{"compound": "monoclinic Cs2F4KRb", "space_group": "P2/m", "method": "r2SCAN+D3(BJ)", "enthalpy of formation [eV atom⁻¹]": -2.91}
{"compound": "monoclinic FeO2Tl", "space_group": "P21", "method": "r2SCAN+rVV10", "enthalpy of formation [eV atom⁻¹]": -1.31}
{"compound": "tetragonal Cu4LaPd8", "space_group": "I4/mmm", "method": "r²SCAN", "enthalpy of formation [eV atom⁻¹]": -0.34}
{"compound": "tetragonal Ga7Ni2Sc", "space_group": "I4/mmm", "method": "GGA-PBEsol", "enthalpy of formation [eV atom⁻¹]": -0.47}
{"compound": "tetragonal Mg2NbPd3", "space_group": "P4/mmm", "method": "HSE", "enthalpy of formation [eV atom⁻¹]": -0.67}
{"compound": "AgPdSe4", "space_group": "P2/m", "method": "r²SCAN", "enthalpy of formation [eV atom⁻¹]": -0.15}
{"compound": "thallium indium disulfide-III", "method": "r²SCAN", "enthalpy of formation [eV atom⁻¹]": -0.70}
{"compound": "hexagonal Ag3Ca3P2Si", "space_group": "P-62m", "method": "r²SCAN", "enthalpy of formation [eV atom⁻¹]": -0.74}
{"compound": "orthorhombic Ce2PPt8", "space_group": "Amm2", "method": "r²SCAN", "enthalpy of formation [eV atom⁻¹]": -0.99}
{"compound": "Co3S4", "space_group": "Fd-3m", "expt.": "formation enthalpy = -359.2 kJ/mol (298 K)", "method": "HSE06+D3", "enthalpy of formation [eV atom⁻¹]": -0.69}
{"compound": "monoclinic F3LiOTi", "space_group": "Pc", "method": "r2SCANh", "enthalpy of formation [eV atom⁻¹]": -3.50}
{"compound": "La4PbAsTe2", "space_group": "P2/m", "method": "GGA-PBEsol", "enthalpy of formation [eV atom⁻¹]": -1.36}
{"compound": "orthorhombic NbRu2Ta3", "space_group": "Amm2", "method": "vdW-DF3-opt2", "enthalpy of formation [eV atom⁻¹]": -0.25}
{"compound": "monoclinic CaLaMgO6Sb", "space_group": "P21", "method": "r2SCANh", "enthalpy of formation [eV atom⁻¹]": -2.88}
{"compound": "rhombohedral Hf3O12Pb4Ti", "space_group": "R3", "method": "r²SCAN", "enthalpy of formation [eV atom⁻¹]": -2.70}
{"compound": "tetragonal Al4Cu4HfPd4Ti2Zr", "space_group": "I-42m", "method": "GGA-PBEsol", "enthalpy of formation [eV atom⁻¹]": -0.58}